Within r2SCAN, Sc4Pd3In in R-3m, #166 is found to have a cell volume V (hexagonal axes) of 455.3 Å³ and a number of atoms in the cell of 24.
ZrCo4B4 in P4_2/n, #86 was studied in r2SCAN, where its cell volume V equals 165.8 Å³, its number of formula units Z equals 2 and its volume per atom equals 9.210 Å³.
FeCoPd2 in Fm-3m, #225 was studied in PBEsol, where its cell volume V (Z = 4) equals 210.3 Å³.
ThBe2C2 in Fddd, #70 was studied in PBE, where its cell volume V (40 atoms) equals 425.6 Å³.